First-principles data

Q: What does r²SCAN give for AgSc5S8 (space group No. 216)?
A: The density is 3.17 g/cm3, the energy above the convex hull of competing phases is 31 meV per atom and the atomization energy per atom is 5.28 eV/atom.

Q: What does r²SCAN+U give for CoPdO3 (space group R-3)?
A: The density is 6.74 g/cm3.

Q: What does r²SCAN+rVV10 give for Mg2NiCuSnSb (space group R3m)?
A: The density is 6.06 g/cm3, the energy above the convex hull of competing phases is 20 meV per atom, the atomization energy per atom is 3.46 eV/atom and the Fermi-level density of states is 0.40 per eV per atom.

Task: estimate the r²SCAN result for La2MgTiO6 (space group R-3).
Answer: density 6.10 g/cm3

Task: estimate the r²SCAN+rVV10 result for TiWO5 (space group P-1).
Answer: density 5.91 g/cm3, energy above the convex hull of competing phases 18 meV per atom and atomization energy per atom 6.70 eV/atom

Task: estimate the r²SCAN result for La2NiGa (space group No. 38).
Answer: density 6.51 g/cm3, energy above the convex hull of competing phases 70 meV per atom, atomization energy per atom 4.26 eV/atom and Fermi-level density of states 0.83 per eV per atom

Task: estimate the r²SCAN0 result for Ba15YbHf16O48 (space group No. 8).
Answer: density 8.47 g/cm3 and energy above the convex hull of competing phases 10 meV per atom

Q: What does r²SCAN give for LaY15Si16 (space group No. 35)?
A: The density is 4.54 g/cm3, the energy above the convex hull of competing phases is 10 meV per atom, the atomization energy per atom is 5.28 eV/atom and the Fermi-level density of states is 0.48 per eV per atom.